First-principles data

According to r2SCAN, Li2CuAsS4 (space group I-4) has a conventional cell volume of 313.3 Å³, a number of formula units Z of 2 and a volume per atom of 19.58 Å³. At the GAM level, tetragonal In2AgMnTe4 (space group I-42m) shows a conventional cell volume (16 atoms) of 615.8 Å³ and a volume per atom of 38.48 Å³. According to r²SCAN-L, cubic AgNa3Cl3Br (space group Pm-3m) has a conventional cell volume of 178.1 Å³, a number of formula units Z of 1 and a volume per atom of 22.26 Å³. At the HSE06 level, tetragonal Mg2K2Se2S (space group I-4m2) shows a conventional cell volume (Z = 2) of 377.2 Å³. At the r2SCAN level, trigonal FeWTa4 (space group P-3m1) shows a conventional cell volume (Z = 1) of 99.18 Å³ and a volume per atom of 16.53 Å³. At the SOGGA level, rhombohedral BiSb3 (space group R-3m) shows a conventional cell volume (hexagonal axes, 24 atoms) of 734.4 Å³. According to HSE06+D3, cubic In8SbAs7 (space group F-43m) has a conventional cell volume of 1796 Å³ and a number of formula units Z of 4. According to r²SCAN+rVV10, orthorhombic Pb2Ba3O3 (space group Cmcm) has a conventional cell volume (Z = 20) of 3749 Å³.